Simulation summary

Within DFT-r2SCAN, BaSi6ON8 in Pnnm is found to have an average volume per atom of 12 Å^3/atom.